Computed values

1. Mg2Au3Ga (P-3m1): r²SCAN (remark: metallic, and in good metals electrons carry most of the heat) B/G 5.72, compressional wave velocity 3.23 km s⁻¹, shear wave velocity 1.22 km s⁻¹, Debye velocity 1.38 km s⁻¹, Debye characteristic temperature 160 K, minimum phonon thermal conductivity 0.47 W/m-K
2. Cs4Fe2S5 (P-1): r2SCAN+rVV10 and HSE06 strongest infrared line wavenumber 339 1/cm, highest infrared intensity among the vibrational modes 384 km/mol, total infrared absorption intensity 2132 km/mol, highest infrared-active longitudinal optical mode frequency 388 1/cm
3. FeC2O4·2H2O (C2/c): r2SCAN+U+rVV10 shortest H–O bond length 0.98 angstrom, shortest C–O bond length 1.25 angstrom, shortest Fe–O bond length 2.12 angstrom
4. Ba3MnFe2O8 (P-3m1): r2SCAN+U Ba 5p orbital occupancy per atom 5.9, centre of gravity of the occupied Ba 5p states with respect to the top of the valence band -10.99 eV, Mn 3d orbital occupancy per atom 4.8, centre of gravity of the occupied Mn 3d states with respect to the top of the valence band -4.08 eV, Fe 3d orbital occupancy per atom 5.8, centre of gravity of the occupied Fe 3d states with respect to the top of the valence band -5.05 eV
5. TaVB (Pnma): r²SCAN optical reflectivity R at 450 nm 48 %, optical reflectivity R at 550 nm 53 %, optical reflectivity R at 633 nm 54 %, optical reflectivity R at 650 nm 54 %
6. MnInAlF6 (P312): r2SCAN+U In quadrupolar coupling constant C_Q (absolute value) 44.4 MHz, highest-frequency In NQR line 7.39 MHz, EFG V_zz (Al) 0.147 ×10²¹ V/m², EFG asymmetry parameter η at the Al site 0.00, Al quadrupolar coupling constant C_Q (absolute value) 0.522 MHz, highest-frequency Al NQR line 0.156 MHz
7. HfNF (P21/c): GW (G0W0 from r2SCAN) calculated VBM–CBM gap 4.02 eV
8. columbite copper niobate: Boltzmann equation in r2SCAN+U (remark: without scattering by spins) r2SCAN+U Boltzmann-transport phonon thermal conductivity anisotropy factor (highest/lowest direction) at T = 300 K 1.54, lattice thermal conductivity along the least conductive direction at 300 K (BTE, r2SCAN+U) 3.35 W/m-K, directionally averaged κ_L at 300 K (BTE, r2SCAN+U) 4.50 W/m-K, average lattice thermal conductivity at 300 K for a grain size of 20 nm (r2SCAN+U) 2.6 W/m-K
9. SbAs3Se6 (P2_1/m), point defect Er(Sb), in the growth limit that most favours this defect: r2SCAN+rVV10 with HSE06 band edges formation energy at the VBM for charge state +2 0.19 eV, formation energy at the VBM for charge state 0 0.41 eV
10. TaW3Si8 (P4/mmm): r²SCAN crystal density 9.70 g/cm3, energy above the lowest-energy combination of other phases 25 meV/atom, cohesive energy per atom 6.08 eV atom⁻¹, total density of states (TDOS) at E_F 0.24 per eV per atom
11. Au2AsPO8 (C2): r2SCAN+D3(BJ)-ATM ⟨ε_∞⟩ 4.000, zero-frequency electronic refractive index (directional average) 2.000
12. YPd4GaAl2 (R-3m): r²SCAN (remark: metallic, and in good metals electrons carry most of the heat) B/G 2.43, compressional wave velocity 4.89 km s⁻¹, shear wave velocity 2.52 km s⁻¹, Debye velocity 2.82 km s⁻¹, Debye characteristic temperature 328 K, minimum phonon thermal conductivity 0.84 W/m-K
13. magnesium selenate (Cmcm): HSE calculated E_g^dir 5.45 eV, calculated electronic band gap E_g with SOC included 5.34 eV
14. I4/mcm Hf2Si(001) on Fm-3m KCl(100): r2SCAN+rVV10 minimum interfacial distance 2.81 angstrom, dipole potential step across the interface 2.93 eV
15. La2Co2Ni (C2/m): r²SCAN electronic density of states at the Fermi level N(E_F) 0.65 per eV per atom
16. In2AlN3 (Cmc2_1): HSE calculated E_g^dir 1.78 eV, calculated electronic band gap E_g with SOC included 1.78 eV
17. hexagonal perovskite Ba3MgSb2O9(0001) surface, top layer half a plane of Mg, then BaO3, from the bulk band edges: r²SCAN surface electron affinity (EA) 1.04 eV
18. RbFe2S3 (Cmcm): r2SCAN and HSE06 static dielectric constant κ 8.4
19. Sn2S3(001) [Pnma] covered by MoTe2(001) [P2_1/m]: r2SCAN+rVV10 minimum interfacial distance 3.42 angstrom, dipole potential step across the interface -0.17 eV
20. SrTiO3(100) [Pm-3m] on top of Sr3Ti2O7(001) [I4/mmm]: r2SCAN+rVV10 with HSE06 band edges valence band step from the substrate to the film 0.215 eV, conduction band step from the substrate to the film 0.0980 eV
21. layered perovskite strontium pyroniobate (Cmc2_1): r2SCAN+rVV10 enthalpy of formation -3.25 eV atom⁻¹
22. Lu2CoAl3 (P6_3/mmc): r²SCAN magnetic moment 0.00 μB per atom
23. TaPt3 (Pmmn), neutral Pt vacancy, site 2b at 0.25 0.75 0.16, Pt-rich: r²SCAN formation energy of the unrelaxed defect 1.65 eV, total moment difference (final − initial) 0.0 Bohr magnetons
24. Cu2CoSiO5 (C2/c): r2SCAN+U calculated VBM–CBM gap 1.03 eV
25. Ag3ZnAl3 (R3m): r²SCAN V/N 17.1 Å^3/atom
26. CaPtGe2 (Immm): r2SCAN+SOC (remark: The undoped crystal's own electrons and holes change the coefficient by 10 μV/K or more up to 10²¹ per cm³ at 300 K, up to 10²¹ at 600 K and up to 10²¹ at 900 K, and the second set's often at heavier doping and lower temperature too. Those values, of which some even have their sign reversed, hang on the overlap, and on giving electrons and holes the same relaxation time. HSE06 gives these bands no gap) undoped thermopower S at 300 K with relaxation time inversely proportional to the DOS -8 μV K⁻¹, undoped thermopower S at 600 K with relaxation time inversely proportional to the DOS -6 μV K⁻¹, undoped thermopower S at 900 K with relaxation time inversely proportional to the DOS -6 μV K⁻¹
27. BaMg2MnSe4 (Cmcm): r2SCAN+rVV10 Ba 5p orbital occupancy per atom 6.0, centre of gravity of the occupied Ba 5p states with respect to the top of the valence band -12.61 eV, Mn 3d orbital occupancy per atom 5.4, centre of gravity of the occupied Mn 3d states with respect to the top of the valence band -2.58 eV, Se 4p orbital occupancy per atom 5.3, centre of gravity of the occupied Se 4p states with respect to the top of the valence band -2.20 eV
28. Na3PaGe2Te6 (C2/m): HSE calculated VBM–CBM gap 1.63 eV
29. MgZr2N (R-3m): r²SCAN average on-site force constant of Mg 60 N/m, average on-site force constant of Zr 186 N/m, average on-site force constant of N 172 N/m
30. Bi2In4S9 (P-3c1): r²SCAN B/G 3.06, compressional wave velocity 4.51 km s⁻¹, shear wave velocity 2.15 km s⁻¹, Debye velocity 2.42 km s⁻¹, Debye characteristic temperature 250 K, minimum phonon thermal conductivity 0.59 W/m-K
31. ordered Ge0.5Si5.5C (R3m): r²SCAN mean density of states in a window of roughly ±0.4 eV centred on E_F 0.076 states/eV per atom
32. FePd0.75Ni0.25 (P4/mmm), random solid solution: r²SCAN enthalpy of formation -0.10 eV atom⁻¹